Cs2La2HfS6 in C2/m | r2SCAN+rVV10 | 3p orbital population per S atom (occupied states): 4.8 | centroid of the occupied S 3p PDOS (E$_{VBM}$ = 0): -1.28 eV
Ni7Ge8 in P2/m | r²SCAN | 3d orbital population per Ni atom (occupied states): 8.9 | E$_{F}$-referenced center of mass of the occupied Ni 3d partial DOS: -2.45 eV | 4s orbital population per Ge atom (occupied states): 1.5 | E$_{F}$-referenced center of mass of the occupied Ge 4s partial DOS: -9.08 eV | 4p orbital population per Ge atom (occupied states): 2.8 | E$_{F}$-referenced center of mass of the occupied Ge 4p partial DOS: -4.19 eV
Mg$_{5}$Cu in C2/m, monoclinic | r²SCAN | 3d orbital population per Cu atom (occupied states): 9.9 | E$_{F}$-referenced center of mass of the occupied Cu 3d partial DOS: -3.30 eV
ZnPtTeO6 in P42nm | r²SCAN | 3d orbital population per Zn atom (occupied states): 9.9 | centroid of the occupied Zn 3d PDOS (E$_{VBM}$ = 0): -4.51 eV | 5d orbital population per Pt atom (occupied states): 7.6 | centroid of the occupied Pt 5d PDOS (E$_{VBM}$ = 0): -3.76 eV | 5s orbital population per Te atom (occupied states): 0.8 | centroid of the occupied Te 5s PDOS (E$_{VBM}$ = 0): -10.70 eV
Cu$_{2}$Ti$_{3}$Sb(PO$_{4}$)$_{6}$ in R3, rhombohedral | r2SCAN+U | 5p orbital population per Sb atom (occupied states): 1.1 | centroid of the occupied Sb 5p PDOS (E$_{VBM}$ = 0): -9.90 eV | 3p orbital population per P atom (occupied states): 1.0 | centroid of the occupied P 3p PDOS (E$_{VBM}$ = 0): -7.96 eV | 2p orbital population per O atom (occupied states): 5.0 | centroid of the occupied O 2p PDOS (E$_{VBM}$ = 0): -5.74 eV
C18H16Cl2N4Pd in P-1 | r2SCAN+rVV10 | 2p orbital population per C atom (occupied states): 2.8 | centroid of the occupied C 2p PDOS (E$_{VBM}$ = 0): -4.92 eV | 3p orbital population per Cl atom (occupied states): 5.5 | centroid of the occupied Cl 3p PDOS (E$_{VBM}$ = 0): -1.70 eV
La$_{3}$AsO$_{3}$ in R-3, rhombohedral | r²SCAN | 4p orbital population per As atom (occupied states): 3.9 | centroid of the occupied As 4p PDOS (E$_{VBM}$ = 0): -0.81 eV | 2p orbital population per O atom (occupied states): 4.7 | centroid of the occupied O 2p PDOS (E$_{VBM}$ = 0): -3.63 eV
Co$_{3}$Mn$_{2}$Cr$_{3}$O$_{16}$ in Cm, monoclinic | r2SCAN+U | 3d orbital population per Co atom (occupied states): 6.9 | centroid of the occupied Co 3d PDOS (E$_{VBM}$ = 0): -4.21 eV | 3d orbital population per Mn atom (occupied states): 4.8 | centroid of the occupied Mn 3d PDOS (E$_{VBM}$ = 0): -4.66 eV | 3d orbital population per Cr atom (occupied states): 3.9 | centroid of the occupied Cr 3d PDOS (E$_{VBM}$ = 0): -3.33 eV
BaLa$_{3}$Ti$_{4}$O$_{12}$ in P1, triclinic | r2SCAN+U | 3d orbital population per Ti atom (occupied states): 2.1 | centroid of the occupied Ti 3d PDOS (E$_{VBM}$ = 0): -4.14 eV | 2p orbital population per O atom (occupied states): 4.9 | centroid of the occupied O 2p PDOS (E$_{VBM}$ = 0): -4.85 eV
W$_{2}$(PO$_{4}$)$_{3}$ in R-3, rhombohedral | r2SCAN+U | 5d orbital population per W atom (occupied states): 3.4 | centroid of the occupied W 5d PDOS (E$_{VBM}$ = 0): -4.83 eV | 3p orbital population per P atom (occupied states): 1.0 | centroid of the occupied P 3p PDOS (E$_{VBM}$ = 0): -7.15 eV | 2p orbital population per O atom (occupied states): 5.0 | centroid of the occupied O 2p PDOS (E$_{VBM}$ = 0): -4.91 eV
La$_{3}$MgAlS$_{7}$ in P6$_{3}$, hexagonal | r²SCAN | 5d orbital population per La atom (occupied states): 1.7 | 4f orbital population per La atom (occupied states): 0.2 | centroid of the occupied La 4f PDOS (E$_{VBM}$ = 0): -1.33 eV | 3p orbital population per Al atom (occupied states): 1.6 | 3p orbital population per S atom (occupied states): 4.8 | centroid of the occupied S 3p PDOS (E$_{VBM}$ = 0): -1.81 eV
CsRbGeSe2S in C2/m | r2SCAN+rVV10 | 4p orbital population per Ge atom (occupied states): 2.2 | 4p orbital population per Se atom (occupied states): 4.9 | centroid of the occupied Se 4p PDOS (E$_{VBM}$ = 0): -0.98 eV | 3p orbital population per S atom (occupied states): 4.7 | centroid of the occupied S 3p PDOS (E$_{VBM}$ = 0): -2.39 eV
La$_{3}$Ag$_{2}$Au in P4/mmm, tetragonal | r²SCAN | 5d orbital population per Au atom (occupied states): 9.5 | E$_{F}$-referenced center of mass of the occupied Au 5d partial DOS: -4.88 eV
Cs$_{2}$Pb$_{2}$Ti$_{2}$O$_{7}$ in P-3m1, trigonal | r²SCAN | 3d orbital population per Ti atom (occupied states): 2.1 | centroid of the occupied Ti 3d PDOS (E$_{VBM}$ = 0): -2.29 eV | 2p orbital population per O atom (occupied states): 5.0 | centroid of the occupied O 2p PDOS (E$_{VBM}$ = 0): -1.63 eV
SrAg$_{2}$Al$_{2}$ in I4/mmm, tetragonal | r²SCAN | 4d orbital population per Ag atom (occupied states): 9.8 | E$_{F}$-referenced center of mass of the occupied Ag 4d partial DOS: -5.46 eV | 3p orbital population per Al atom (occupied states): 2.5 | E$_{F}$-referenced center of mass of the occupied Al 3p partial DOS: -2.70 eV
C$_{13}$H$_{10}$N$_{2}$O in P2$_{1}$, monoclinic | r2SCAN+rVV10 | 2p orbital population per C atom (occupied states): 2.8 | centroid of the occupied C 2p PDOS (E$_{VBM}$ = 0): -5.21 eV | 1s orbital population per H atom (occupied states): 0.7 | centroid of the occupied H 1s PDOS (E$_{VBM}$ = 0): -6.54 eV | 2p orbital population per O atom (occupied states): 4.7 | centroid of the occupied O 2p PDOS (E$_{VBM}$ = 0): -5.36 eV